Calculated properties

According to DFT (r2SCAN), interstitial C diffusion in zincblende ZnSe (+2 charge state) has a migration barrier (in all three dimensions) of 0.63 eV.
According to r2SCAN+U+rVV10, Na2CuBr4 (#12) has an energy above hull of 40 meV/atom and a density of 3.76 g/cm³.